Compound; Functional; Remark; Result
Lu/ZnSe(001) interface; r²SCAN with HSE06 band edges; "this method failed a lab check: a barrier's change between two contacts on one III–V crystal; this method failed a lab check: a barrier's change between two nitrides or other such compounds on Si or Ge"; "electron barrier 0.66 eV; hole barrier 1.63 eV"
Al on AlGaN2(000-1); r²SCAN with HSE06 band edges; this method failed its lab check; "electron barrier 1.24 eV; hole barrier 2.94 eV"
ZrB12/Ge(110) interface; r²SCAN with HSE06 band edges; this method failed its lab check; "electron barrier 0.49 eV; hole barrier 0.16 eV"
Mo2B(001) deposited on Si(100); r²SCAN+rVV10 with HSE06 band edges; this method failed a lab check: a barrier's change between two metals on one substrate; "electron barrier 0.560 eV; hole barrier 0.555 eV"
Si3N4 deposited on 4H-SiC; r²SCAN with hybrid band edges; "a learned potential made the glass; this method failed a lab check: barrier for electrons"; electron barrier 1.14 eV
Mo/Ge(111) interface; r²SCAN with HSE06 band edges; -; "electron barrier 0.592 eV; hole barrier 0.0602 eV"
Au(111) deposited on Tl2PtCl6(111); r²SCAN+rVV10 with HSE06 band edges; this method failed a lab check: a barrier's change between two metals on one substrate; "electron barrier 0.389 eV; hole barrier 2.17 eV"
Ti(10-10) deposited on In2Ge2O7(110); r²SCAN+rVV10 with HSE06 band edges; this method failed a lab check: a barrier's change between two metals on one substrate; "electron barrier -0.244 eV; hole barrier 4.12 eV"